compound, space group, lab value, method, remark, result
Sc2 Te1, "P6₃mc, No. 186", -, MACE-MPA-0 (machine-learned potential), -, stiffness matrix element C44 28.17 GPa; Hill-averaged Poisson ratio 0.270; longitudinal wave velocity of the polycrystalline aggregate 4.128 km/s; aggregate shear-wave velocity V_S 2.318 km/s; Debye temperature (elastic) 258.4 K
Sc2InGaO6, P-3m1, -, MACE-MPA-0+D3(BJ) (machine-learned potential), -, stiffness matrix element C44 65.58 GPa; Hill-averaged Poisson ratio 0.370; longitudinal wave velocity of the polycrystalline aggregate 6.551 km/s; aggregate shear-wave velocity V_S 2.980 km/s; Debye temperature (elastic) 432.6 K
In1 O6 Sc3, "R3̄, No. 148", -, MACE-MPA-0 (machine-learned potential), -, stiffness matrix element C44 70.50 GPa; Hill-averaged Poisson ratio 0.310; longitudinal wave velocity of the polycrystalline aggregate 7.428 km/s; aggregate shear-wave velocity V_S 3.895 km/s; Debye temperature (elastic) 557.2 K
bcc Li, -, "C44 = 8.78 GPa (bcc, single crystal, 298 K)", AM05, from a calculation that gave no moduli, stiffness matrix element C44 10.2 GPa; stiffness matrix element C66 10.2 GPa
As1 Li2 Nb1 O6, "R3̄, No. 148", -, SevenNet-0 (machine-learned potential), -, stiffness matrix element C44 113.7 GPa; Hill-averaged Poisson ratio 0.226; longitudinal wave velocity of the polycrystalline aggregate 7.902 km/s; aggregate shear-wave velocity V_S 4.704 km/s; Debye temperature (elastic) 719.2 K
K4 P2 Pt1, "R3̄m, No. 166", -, PET-OMat-S (machine-learned potential), -, stiffness matrix element C44 5.45 GPa; Hill-averaged Poisson ratio 0.302; longitudinal wave velocity of the polycrystalline aggregate 3.103 km/s; aggregate shear-wave velocity V_S 1.652 km/s; Debye temperature (elastic) 168.6 K
In1 La1 Mg1 Zn2, "I4̄m2, No. 119", -, PET-OMat-S (machine-learned potential), -, stiffness matrix element C44 39.61 GPa; Hill-averaged Poisson ratio 0.291; longitudinal wave velocity of the polycrystalline aggregate 3.881 km/s; aggregate shear-wave velocity V_S 2.105 km/s; Debye temperature (elastic) 246.3 K
Ba1 Ca2 Li1 Sr1, "P4/mmm, No. 123", -, PET-OMat-S (machine-learned potential), -, stiffness matrix element C44 5.75 GPa; Hill-averaged Poisson ratio 0.275; longitudinal wave velocity of the polycrystalline aggregate 3.153 km/s; aggregate shear-wave velocity V_S 1.757 km/s; Debye temperature (elastic) 161.4 K
Hg4 Mg1 S2 Se3, "R3m, No. 160", -, PET-OMat-S (machine-learned potential), -, stiffness matrix element C44 13.35 GPa; Hill-averaged Poisson ratio 0.344; longitudinal wave velocity of the polycrystalline aggregate 3.138 km/s; aggregate shear-wave velocity V_S 1.532 km/s; Debye temperature (elastic) 167.9 K
Ge2 Nb1 Ta2, "P4/mbm, No. 127", -, MACE-MPA-0 (machine-learned potential), -, stiffness matrix element C44 129.1 GPa; Hill-averaged Poisson ratio 0.267; longitudinal wave velocity of the polycrystalline aggregate 5.003 km/s; aggregate shear-wave velocity V_S 2.822 km/s; Debye temperature (elastic) 368.2 K
Ca1 Cu1 Ga1 La1, "F4̄3m, No. 216", -, GGA-PBEsol, -, stiffness matrix element C44 33.60 GPa; Hill-averaged Poisson ratio 0.287; longitudinal wave velocity of the polycrystalline aggregate 3.999 km/s; aggregate shear-wave velocity V_S 2.184 km/s; Debye temperature (elastic) 253.1 K
Ga3BN3As, P3m1, -, GGA-PBEsol, -, stiffness matrix element C44 81.57 GPa; Hill-averaged Poisson ratio 0.239; H_V (empirical estimate) 15.73 GPa; longitudinal wave velocity of the polycrystalline aggregate 7.219 km/s; aggregate shear-wave velocity V_S 4.229 km/s; Debye temperature (elastic) 609.6 K
La2CdZnAs2O2, P-4m2, -, MACE-MPA-0 (machine-learned potential), -, stiffness matrix element C44 27.95 GPa; Hill-averaged Poisson ratio 0.312; longitudinal wave velocity of the polycrystalline aggregate 4.172 km/s; aggregate shear-wave velocity V_S 2.179 km/s; Debye temperature (elastic) 268.7 K
zinc-blende FeN, -, -, GGA-PBEsol, -, stiffness matrix element C44 109.4 GPa; Hill-averaged Poisson ratio 0.381; longitudinal wave velocity of the polycrystalline aggregate 8.009 km/s; aggregate shear-wave velocity V_S 3.506 km/s; Debye temperature (elastic) 563.0 K
Au1 Fe1 Y2, "P4/mmm, No. 123", -, PET-OMat-S (machine-learned potential), -, stiffness matrix element C44 24.80 GPa; maximum zone-centre phonon frequency ω_max of the modelled cell 182.4 cm^-1; Hill-averaged Poisson ratio 0.322; longitudinal wave velocity of the polycrystalline aggregate 3.457 km/s; aggregate shear-wave velocity V_S 1.773 km/s; Debye temperature (elastic) 214.5 K
WPt4Cu3, I4/mmm, -, EAM (force field), -, stiffness matrix element C44 88.82 GPa; Hill-averaged Poisson ratio 0.378; longitudinal wave velocity of the polycrystalline aggregate 4.001 km/s; aggregate shear-wave velocity V_S 1.773 km/s; Debye temperature (elastic) 248.5 K
Sb1 Te6 Ti3, "R3̄, No. 148", -, PET-OMat-S (machine-learned potential), -, stiffness matrix element C44 7.81 GPa; Hill-averaged Poisson ratio 0.322; longitudinal wave velocity of the polycrystalline aggregate 2.957 km/s; aggregate shear-wave velocity V_S 1.516 km/s; Debye temperature (elastic) 163.8 K
Ag1 Cl6 Ir1 Rb2, "I4/m, No. 87", -, PET-MAD-S 1.6 (machine-learned potential), -, stiffness matrix element C44 5.07 GPa; Hill-averaged Poisson ratio 0.407; longitudinal wave velocity of the polycrystalline aggregate 3.126 km/s; aggregate shear-wave velocity V_S 1.238 km/s; Debye temperature (elastic) 141.4 K
NbVW2, P4/mmm, -, SevenNet-l3i5 (machine-learned potential), -, stiffness matrix element C44 55.87 GPa; Hill-averaged Poisson ratio 0.404; longitudinal wave velocity of the polycrystalline aggregate 4.986 km/s; aggregate shear-wave velocity V_S 1.999 km/s; Debye temperature (elastic) 268.0 K
Ag2Mn2TiSe6, P-31m, -, MACE-MPA-0 (machine-learned potential), -, stiffness matrix element C44 4.79 GPa; Hill-averaged Poisson ratio 0.428; longitudinal wave velocity of the polycrystalline aggregate 3.269 km/s; aggregate shear-wave velocity V_S 1.159 km/s; Debye temperature (elastic) 141.1 K
Al1 In6 P2 Sb5, "R3m, No. 160", -, PET-MAD-S 1.6 (machine-learned potential), -, stiffness matrix element C44 20.75 GPa; Hill-averaged Poisson ratio 0.301; H_V (empirical estimate) 3.376 GPa; longitudinal wave velocity of the polycrystalline aggregate 3.866 km/s; aggregate shear-wave velocity V_S 2.062 km/s; Debye temperature (elastic) 217.7 K
CdRhTe, F-43m, -, SOGGA, -, stiffness matrix element C44 18.03 GPa; Hill-averaged Poisson ratio 0.412; longitudinal wave velocity of the polycrystalline aggregate 3.949 km/s; aggregate shear-wave velocity V_S 1.529 km/s; Debye temperature (elastic) 188.0 K
As7 B1 In6, "R3m, No. 160", -, MACE-MPA-0 (machine-learned potential), -, stiffness matrix element C44 16.00 GPa; Hill-averaged Poisson ratio 0.345; H_V (empirical estimate) 2.883 GPa; longitudinal wave velocity of the polycrystalline aggregate 3.915 km/s; aggregate shear-wave velocity V_S 1.903 km/s; Debye temperature (elastic) 210.8 K
Ba1 Pd1 Si1 Zn2, "I4mm, No. 107", -, PET-OMat-S (machine-learned potential), -, stiffness matrix element C44 27.69 GPa; Hill-averaged Poisson ratio 0.334; longitudinal wave velocity of the polycrystalline aggregate 3.837 km/s; aggregate shear-wave velocity V_S 1.918 km/s; Debye temperature (elastic) 231.1 K
O4 Si1 Sr2, "I4/mmm, No. 139", -, MACE-MPA-0 (machine-learned potential), -, stiffness matrix element C44 81.45 GPa; Hill-averaged Poisson ratio 0.236; longitudinal wave velocity of the polycrystalline aggregate 6.833 km/s; aggregate shear-wave velocity V_S 4.015 km/s; Debye temperature (elastic) 572.8 K
Ca1 I6 In2 Pb1, "R3, No. 146", -, GGA-PBEsol, -, stiffness matrix element C44 6.16 GPa; maximum zone-centre phonon frequency ω_max of the modelled cell 160.3 cm^-1; Hill-averaged Poisson ratio 0.400; longitudinal wave velocity of the polycrystalline aggregate 2.197 km/s; aggregate shear-wave velocity V_S 0.898 km/s; Debye temperature (elastic) 86.52 K
F5 Li1 O1 Rb2 Zr1, "I4mm, No. 107", -, SevenNet-l3i5 (machine-learned potential), -, stiffness matrix element C44 22.07 GPa; Hill-averaged Poisson ratio 0.312; longitudinal wave velocity of the polycrystalline aggregate 3.814 km/s; aggregate shear-wave velocity V_S 1.994 km/s; Debye temperature (elastic) 261.7 K
Sc1 Se1, "P6̄m2, No. 187", -, PET-OMAD-S (machine-learned potential), -, stiffness matrix element C44 63.37 GPa; Hill-averaged Poisson ratio 0.221; longitudinal wave velocity of the polycrystalline aggregate 5.562 km/s; aggregate shear-wave velocity V_S 3.329 km/s; Debye temperature (elastic) 405.3 K
Ca1 Ga2 Ni2 Sc1, "P3̄m1, No. 164", -, MACE-MPA-0 (machine-learned potential), -, stiffness matrix element C44 28.51 GPa; Hill-averaged Poisson ratio 0.272; longitudinal wave velocity of the polycrystalline aggregate 4.662 km/s; aggregate shear-wave velocity V_S 2.609 km/s; Debye temperature (elastic) 327.9 K
Li1 P1 Sr1, "P4/nmm, No. 129", -, PET-MAD-S 1.6 (machine-learned potential), -, stiffness matrix element C44 29.40 GPa; Hill-averaged Poisson ratio 0.238; longitudinal wave velocity of the polycrystalline aggregate 5.141 km/s; aggregate shear-wave velocity V_S 3.016 km/s; Debye temperature (elastic) 356.5 K
Ca1 O8 V2 Zr1, "I4̄m2, No. 119", -, r²SCAN, -, stiffness matrix element C44 48.13 GPa; Hill-averaged Poisson ratio 0.328; longitudinal wave velocity of the polycrystalline aggregate 7.559 km/s; aggregate shear-wave velocity V_S 3.824 km/s; Debye temperature (elastic) 547.8 K
Ga10 La2 Pd1, "I4/mmm, No. 139", -, PET-OMat-S (machine-learned potential), -, stiffness matrix element C44 25.05 GPa; Hill-averaged Poisson ratio 0.342; longitudinal wave velocity of the polycrystalline aggregate 3.777 km/s; aggregate shear-wave velocity V_S 1.850 km/s; Debye temperature (elastic) 227.0 K